| Formula | Symmetry | Case | Functional | Specific surface energy [J/m^2] |
|---|---|---|---|---|
| PbSe2 | I4/mcm | (100) surface, 12.8 Å film | MACE-MPA-0 (machine-learned potential) | 0.21 |